* trigonal C5Si7 (P3m1): DFT (PBE) cell volume V (Z = 1) 144.2 Å³
* monoclinic SnGe2As3 (C2/m): optB86b-vdW cell volume V (Z = 4) 606.7 Å³
* Mn3PtZn (P212121): r2SCAN meta-GGA unit-cell volume (20 atoms) 300.2 Å³, volume per atom 15.01 Å³
* monoclinic SnSi3O8 (C2): rigid-ion Morse (force field) unit cell volume 354.5 Å³, number of formula units Z 2
* orthorhombic EuInF5 (P2_12_12_1): PBE+U cell volume V (28 atoms) 441.6 Å³, volume per atom 15.77 Å³
* PtPd (Pmmn): SCAN unit cell volume (4 atoms) 58.87 Å³
* tetragonal Ta4Ni (I4/m): DFT (PBEsol) unit-cell volume 163.7 Å³, number of atoms in the cell 10
* trigonal HfSSe (P3m1): HSE06+D3(BJ) cell volume V (12 atoms) 269.7 Å³, volume per atom 22.48 Å³
* rhombohedral VBGe2 (R3m): PET-MAD-S 1.6 (machine-learned potential) unit cell volume (hexagonal axes, Z = 3) 167.1 Å³
* rhombohedral Sb2Se2Te (R-3m): rVV10 unit cell volume (hexagonal axes) 450.3 Å³, number of atoms in the cell 15, volume per atom 30.02 Å³
* tetragonal V4CrMn (P4/mmm): MACE-MPA-0 (machine-learned potential) unit cell volume 75.22 Å³, number of atoms in the cell 6
* TiAg (P-3m1): DFT (PBEsol) unit cell volume 66.82 Å³, number of atoms in the cell 4
* rhombohedral Zr6Nb3C2N7 (R-3m): r2SCAN meta-GGA cell volume (hexagonal axes, 54 atoms) 632.9 Å³
* Zr2Ni (I4/mcm): DFT (PBEsol) unit cell volume 212.3 Å³, number of formula units Z 4
* NbV3O4(PO4)4 (Pm): r²SCAN+U conventional cell volume (28 atoms) 340.2 Å³, volume per atom 12.15 Å³
* cubic tin difluoride (Fm-3m): DFT (PBEsol) unit cell volume (12 atoms) 194.7 Å³
* monoclinic Cr3MnTe4 (P2/m): DFT-LDA cell volume (8 atoms) 162.8 Å³
* trigonal WHfSi3C5 (P3m1): PET-OMat-S (machine-learned potential) unit cell volume (10 atoms) 121.1 Å³
* Ta2AlC MAX phase (P6_3/mmc): HSE06 hybrid DFT cell volume (8 atoms) 113.8 Å³, volume per atom 14.23 Å³
* monoclinic Pb2OI2 (C2/m): r²SCAN+rVV10 volume of the unit cell 614.2 Å³, number of formula units Z 4
* cubic Sr4Os6O19 (I23): r2SCAN meta-GGA unit-cell volume 778.9 Å³, number of formula units Z 2
* monoclinic Dy2CoCrO6 (P2_1/c): BEEF-vdW cell volume 219.0 Å³, number of atoms in the cell 20
* tetragonal vanadium(II) sulfide (P4_2/mcm): r²SCAN+rVV10 unit-cell volume (8 atoms) 127.9 Å³
* CuAl2 (Cmcm): PET-OMAD-S (machine-learned potential) volume of the unit cell 169.7 Å³, number of atoms in the cell 12, volume per atom 14.14 Å³